Compound & Space group & System & Theory & Remark & Result \\
\hline
orthorhombic PbZn$_3$SSe$_3$ & Pmm2 & - & HSE06 hybrid DFT & - & calculated band gap 1.4 eV \\
tetragonal Sr$_2$SnBiN & P4/mmm & - & r2SCAN+rVV10 & - & quadrupole coupling size (N) 3.62 MHz; highest NQR line (N) 2.72 MHz \\
ZnAlAsS & Pca21 & (010) surface & the study of adsorption in HSE06 (starting from r2SCAN's structures) & - & adsorption energy of S by HSE06 1.31 eV \\
monoclinic Tb$_6$Br$_7$ & C2/m & - & HSE06 hybrid DFT & 4f moments left out & sizes of the largest moments within atomic spheres (Tb) 0.31 μB \\
orthorhombic Ba$_2$Cu$_3$P$_4$ & Ibam & - & HSE06 + SOC & - & undoped conductivity over relaxation time (a, 300 K) 250 ×10¹⁸ per Ω m s; undoped conductivity over relaxation time (a, 600 K) 240 ×10¹⁸ per Ω m s; undoped conductivity over relaxation time (a, 900 K) 230 ×10¹⁸ per Ω m s; undoped conductivity over relaxation time (b, 300 K) 120 ×10¹⁸ per Ω m s; undoped conductivity over relaxation time (b, 600 K) 120 ×10¹⁸ per Ω m s; undoped conductivity over relaxation time (b, 900 K) 120 ×10¹⁸ per Ω m s \\
rhombohedral Pb$_7$S$_3$SeTe$_3$ & R3m & - & SevenNet-0 (machine-learned potential) & without LO-TO splitting & highest zone-center phonon frequency 207 cm-1 \\
Rb2AgVS4 & Fddd & holes & r2SCAN + SOC & - & highest power factor over relaxation time (300 K) 12 ×10¹⁰ W/(m K² s); highest power factor over relaxation time (600 K) 28 ×10¹⁰ W/(m K² s); highest power factor over relaxation time (900 K) 40 ×10¹⁰ W/(m K² s) \\
GaAs (110) covered by TaC (100) & - & - & r2SCAN+rVV10 & - & shortest distance across 2.73 Å; interface dipole -1.08 eV \\
I41/amd CaCrO4(101) on C2/m SrBi2O4(100) & - & - & r2SCAN+rVV10 & - & work of separation 0.47 J/m²; shortest distance across 2.41 Å; interface dipole 0.09 eV \\
monoclinic gadolinium pyrosilicate & P2$_1$/c & - & r2SCAN meta-GGA & - & nearest neighbours (Si–O) 1.62 Å; nearest neighbours (Gd–O) 2.29 Å \\
trigonal In$_2$Al$_2$NP$_3$ & P3m1 & neutral N vacancy, 32-atom supercell, referenced to the pure elements & DFT (PBEsol) & - & formation energy 0.7 eV \\
orthorhombic BaThBr$_6$ & Pmma & interstitial Br & HSE06 hybrid DFT & - & transition level above valence band (+1/-1) 1.30 eV; transition level below conduction band (+1/-1) 2.70 eV \\
tetragonal CaLa$_2$CoSn & P4/mmm & - & r2SCAN meta-GGA & - & absorption of a small sphere in water (400 to 700 nm) 16 μm²/μm³; absorption of a small sphere in water (700 to 1350 nm) 5.9 μm²/μm³ \\
ottemannite (tin sesquisulfide) & - & uniaxially strained by +1.5% along [010] & DFT (PBEsol) & without LO-TO splitting & highest zone-center phonon frequency 309 cm-1 \\
orthorhombic Mg$_2$Rh$_2$In & Immm & - & r2SCAN meta-GGA & - & field gradient Vzz (Mg) -1.43 ×10²¹ V/m²; field gradient's asymmetry (Mg) 0.39; quadrupole coupling size (Mg) 6.88 MHz; highest NQR line (Mg) 2.01 MHz; field gradient Vzz (Rh) -9.59 ×10²¹ V/m²; field gradient's asymmetry (Rh) 0.07 \\
trigonal RbCaUI$_6$ & P-31c & - & r2SCAN+U & - & other spins edge below the valence band top 1.55 eV; other spins edge above the conduction band bottom 0.52 eV \\
orthorhombic SrFeF$_5$ & Immm & - & HSE06 hybrid DFT & - & calculated least direct gap 5.00 eV \\
ZnCoF6 & R-3 & - & HSE06 hybrid DFT & - & calculated band gap 3.6 eV \\
trigonal Ti$_2$CoNi$_2$Si$_4$ & P3m1 & - & HSE06 hybrid DFT & - & density of states within about 0.2 eV of the Fermi level 0.213 states/eV per atom \\
monoclinic CsBaHgBr$_5$ & C2/c & - & r2SCAN+rVV10 & - & energy above hull 105 meV/atom; cohesive energy 2.99 eV/atom; density 4.30 g/cm³; formation energy with spin-orbit coupling -1.593 eV/atom \\
orthorhombic U$_3$Fe$_2$Si$_7$ & Cmmm & - & r2SCAN meta-GGA & metallic, and in good metals electrons carry most of the heat & bulk over shear modulus 1.48; longitudinal sound speed 5.32 km/s; transverse sound speed 3.17 km/s; mean sound speed 3.51 km/s; Debye temperature 411 K; minimum lattice thermal conductivity 1.0 W/(m K) \\
orthorhombic Na$_2$Pd$_3$O$_4$ & Immm & - & r2SCAN meta-GGA & - & highest phonon frequency 607 cm-1; highest longitudinal phonon frequency at gamma 607 cm-1; mean phonon frequency 314 cm-1; Debye temperature of the mean phonon frequency 602 K; widest phonon gap 11 cm-1; zero point energy 58.3 meV/atom \\
cubic Fr$_2$LiPuI$_6$ & Fm-3m & - & r2SCAN+U & - & mean Bader basin volume (Fr) 48.6 Å³; mean Bader basin volume (Li) 4.3 Å³; mean Bader basin volume (Pu) 22.6 Å³; mean Bader basin volume (I) 54.1 Å³ \\
rhombohedral Ta$_2$VSe$_4$S$_2$ & R3m & - & r2SCAN+rVV10 & metallic, and in good metals electrons carry most of the heat & bulk over shear modulus 1.74; longitudinal sound speed 3.49 km/s; transverse sound speed 1.99 km/s; mean sound speed 2.21 km/s; Debye temperature 239 K; minimum lattice thermal conductivity 0.55 W/(m K) \\
ordered Hf$_{0.5}$Zr$_{0.5}$O$_2$ & I4$_1$md & p-type transport & HSE06 + SOC & - & Seebeck coefficient at 600 K (doping 1e+18 per cm³) 664 μV/K; Seebeck coefficient at 600 K (doping 1e+19 per cm³) 467 μV/K; Seebeck coefficient at 600 K (doping 1e+20 per cm³) 272 μV/K; Seebeck coefficient at 600 K (doping 1e+21 per cm³) 106 μV/K \\
hexagonal MgNi$_3$Si$_2$ & P6/mmm & - & r2SCAN meta-GGA & - & formation energy -0.5 eV/atom \\
orthorhombic Cs$_2$SnI$_3$Cl & Immm & - & r2SCAN+rVV10 & - & formation energy -1.4 eV/atom \\
rhombohedral Li$_4$Sm$_3$TbTe$_8$ & R-3m & - & r2SCAN+rVV10 & 4f levels left out & energy above hull 0.0 meV/atom; density 5.90 g/cm³; formation energy with spin-orbit coupling -1.517 eV/atom \\
monoclinic Ag$_2$HgGeTe$_2$Se$_2$ & C2 & electrons in the conduction band & r2SCAN + SOC & The undoped crystal's own electrons and holes change the coefficient by 10 μV/K or more up to 10¹⁸ per cm³ at 600 K and up to 10¹⁹ at 900 K, and the second set's often at heavier doping and lower temperature too. Those values hang on the gap, and on giving electrons and holes the same relaxation time. r2SCAN usually makes a gap too narrow. HSE06 gives these bands a gap of 0.46 eV & highest power factor over relaxation time (with a coefficient of at least 100 microvolt per K, 300 K) 1.0 ×10¹⁰ W/(m K² s); highest power factor over relaxation time (with a coefficient of at least 100 microvolt per K, 600 K) 16 ×10¹⁰ W/(m K² s) \\
Sc2ZnGa3 & Fmmm & - & r2SCAN meta-GGA & metallic, and in good metals electrons carry most of the heat & bulk over shear modulus 1.37; longitudinal sound speed 5.57 km/s; transverse sound speed 3.39 km/s; mean sound speed 3.75 km/s; Debye temperature 431 K; minimum lattice thermal conductivity 1.0 W/(m K) \\
gamma-Si3N4 & Fd-3m & at 600 K & r2SCAN meta-GGA & - & lattice thermal conductivity 44 W/(m K); isotopically pure lattice thermal conductivity 44 W/(m K); lattice thermal conductivity in 100 nm grains 25 W/(m K); lattice thermal diffusivity 10 mm²/s; isochoric heat capacity 4.17 MJ/(m³ K); heat capacity weighted anharmonic linewidth percent of frequency 0.77 \\
amorphous Hf60Mg23Ti12Si5 oxide & - & - & r2SCAN+rVV10 & a learned potential made the glass; this method failed its lab check; its conductivities tend to be low & Allen-Feldman thermal conductivity (600 K) 1.01 W/(m K) \\